* CuAu-I ordered As<sub>2</sub>GaIn in P-4m2, temperature: 300: Boltzmann equation in r²SCAN+rVV10 average lattice thermal conductivity at 300 K (r2SCAN+rVV10) 20.5 W/m-K, lowest principal lattice thermal conductivity at 300 K from the phonon Boltzmann equation with r2SCAN force constants 18.62 W/m-K, highest-to-lowest directional ratio of lattice thermal conductivity κ<sub>l</sub> at 300 K obtained by solving the BTE with r2SCAN force constants 1.15, average phonon linewidth-to-frequency ratio at 300 K from the Boltzmann transport equation with r2SCAN 0.83 %, fraction of the phonon thermal conductivity carried by interband tunneling at 300 K (r2SCAN BTE) 0.25 %; vs measured: In0.5Ga0.5As (alloy, F-43m): thermal conductivity = 0.05 W/(cm K), or 5 W/(m K) (polycrystal, lattice part, minimum of the alloy series)